| Compound | Space group | System | Functional | Remark | Result |
|---|---|---|---|---|---|
| Ca6GePd2 | P31m | neutral Pd vacancy defect, relative to the pure elements, supercell of 27 atoms | PET-MAD-S 1.6 (machine-learned potential) | - | defect formation enthalpy ΔHf 1.58 eV |
| Ca2NiCu | R3m | - | r2SCAN+rVV10 | - | imaginary dielectric function ε2 (interband only) at 3 eV 5.7; imaginary dielectric function ε2 (interband only) at 5 eV 2.4 |
| DyNbO4 | C2/c | - | MS0 | - | magnetic moment 0.83 μB/atom |
| Ru4SnTi3 | Pmmm | - | DFT-r2SCAN | - | mean Bader effective charge QB of Ti 1.48 e; mean Bader effective charge QB of Ru -1.23 e; mean Bader effective charge QB of Sn 0.46 e |
| crystalline Tc3Nb on amorphous ZrO2 | - | - | DFT-r2SCAN | a learned potential made the glass | separated-electrode WF 4.375 eV; unrelaxed work of adhesion 3.126 J/m2 |
| IrV8 | I4/mmm | - | DFT-r2SCAN | - | log-log slope of magnetic moment versus volume 15.1; incompressibility K 216 GPa |
| InN2NiTi4 | P-6m2 | - | DFT-r2SCAN | - | NN Ti–N separation 2.07 Å; NN Ti–Ni separation 2.60 Å; NN Ti–In separation 2.97 Å |
| Pd(001)/Ta2O5(111) (B-type pentoxide structure) stack | - | - | r2SCAN+rVV10 with HSE06 band edges | - | barrier height ΦBn 1.58 eV |